Computed values

cubic Hf2RuPd in #225 / PBEsol / unit cell volume: 273.9 Å³ / number of formula units Z: 4
NiRh3Al8 in Pm-3m / r2SCAN+rVV10 / cell volume: 192.4 Å³ / number of atoms in the cell: 12 / volume per atom: 16.04 Å³
Y3ScCu4Si4 in C2/m / r2SCAN / unit-cell volume: 430.9 Å³ / number of atoms in the cell: 24
monoclinic Ti2MoFe in #10 / MACE-MPA-0 (machine-learned potential) / cell volume V (Z = 1): 59.06 Å³
rhombohedral In4Te2SeS in #160 / rVV10 / volume of the conventional unit cell (hexagonal axes, 24 atoms): 787.4 Å³
tetragonal Ni4ZnAl3 in #123 / r2SCAN / volume of the unit cell: 93.56 Å³ / number of atoms in the cell: 8 / volume per atom: 11.70 Å³
rhombohedral Zr5SiN8 in #166 / PET-OMat-S (machine-learned potential) / conventional cell volume (hexagonal axes, Z = 3): 540.1 Å³
orthorhombic Ge2SiO6 in #72 / r2SCAN / volume of the unit cell: 541.8 Å³ / number of atoms in the cell: 36
NbPd3 in Fmmm / PBEsol / unit cell volume (16 atoms): 239.5 Å³
tetragonal Ba2PdH4 in #139 / r2SCAN / volume of the conventional unit cell (14 atoms): 249.6 Å³
monoclinic In2Al3Ga5N10 in #6 / MACE-MPA-0+D3(BJ) (machine-learned potential) / cell volume: 194.7 Å³ / number of formula units Z: 1
monoclinic TiRuV4W2O20 in #6 / r2SCAN / cell volume V (Z = 1): 427.5 Å³ / volume per atom: 15.27 Å³
monoclinic Sn4SSeTe2 in #6 / LDA / volume of the conventional unit cell: 217.0 Å³ / number of formula units Z: 1
triclinic K2Co3O6 in #1 / r2SCAN+U+rVV10 / unit cell volume (Z = 1): 147.0 Å³
cubic Mo6SiAs in #200 / r2SCAN / conventional cell volume: 118.3 Å³ / number of formula units Z: 1
tetragonal Rb2BrI in #123 / PET-OMat-S (machine-learned potential) / unit cell volume: 164.7 Å³ / number of formula units Z: 1